Simulation summary

When triclinic C15H13Br2MnN3 [P-1, No. 2] is calculated with r²SCAN+rVV10, the Curie Weiss temperature is -28 K.

When orthorhombic ordered Cd0.5Zn0.5CoF4 [Cmmm, No. 65] is calculated with r²SCAN+U, the Curie Weiss temperature is -13 K.